YRuAl₁₁ (C2/m, no. 12), 99Ru Mössbauer spectrum by r²SCAN => isomer shift against Ru metal (Ru) -0.39 mm/s, quadrupole coupling (Ru) -0.13 mm/s, field gradient Vzz (Ru) -1.71 ×10²¹ V/m², field gradient's asymmetry (Ru) 0.79
skippenite (Bi₂Se₂Te) (R3̄m, no. 166), silver substitutional on bismuth (Ag_Bi), 1 in every 14 substituted by HSE06+D3(BJ) (remark: doubtful: it includes the strain energy of another functional's geometry) => substitution energy 1.76 eV
TlTb₅Te₄ (I4/m, no. 87) by r²SCAN (remark: 4f moments left out) => net moment 0.00 μB per atom
K₂Mo₂O₅(C₂O₄)₂·2H₂O (P2₁/c, no. 14) by r2SCAN+U+rVV10 shifted to the HSE06 gap => refractive index at long wavelengths 1.77, electronic permittivity 3.12, refractive index at 589 nm 1.81, birefringence at long wavelengths 0.197, birefringence at 589 nm 0.215, Abbe number 27
MgCu₅O₈ (I4̄m2, no. 119), silver substitutional on copper (Ag_Cu) (4-fold site), 1 in every 10 substituted by r²SCAN (remark: not the ground state; doubtful: the cells may be in different spin or electronic states, so their differences needn't come from the stated change) => density of states within about 0.4 eV of the Fermi level 0.337 states/eV per atom, spin polarisation near the Fermi level 62.77 %, net spin moment of the cell 14 μB
K3Ag3As2 (R-3m), self-trapped electron by r2SCAN+rVV10 (remark: no self-trapped carrier was found) => trapping energy 0.00 eV
Na₈I₃Br₄ (C2/m, no. 12) by r2SCAN+rVV10 => mean Bader basin volume (Na) 10.7 Å³, mean Bader basin volume (I) 54.6 Å³, mean Bader basin volume (Br) 46.1 Å³
LaPd2ZnAl (I-4m2) by r²SCAN => resistivity times mean free path along worst axis 22.0 ×10⁻¹⁶ Ω m²
CsTeSe₃ (P2₁/c, no. 14) by r²SCAN => volume 35.4 Å³ per atom
SrNb0.5Ti0.5O3 (Pm-3m), random alloy by r²SCAN => energy of formation -3.29 eV per atom
YAu₈Al₄ (I4/mmm, no. 139) by r²SCAN => field gradient Vzz (Y) 6.43 ×10²¹ V/m², field gradient's asymmetry (Y) 0.00, field gradient Vzz (Al) -0.82 ×10²¹ V/m², field gradient's asymmetry (Al) 0.94, quadrupole coupling size (Al) 2.91 MHz, highest NQR line (Al) 0.779 MHz
Ag₄Sb₃S₈ (R3̄m, no. 166) by r²SCAN => states at the Fermi level 0.74 per eV per atom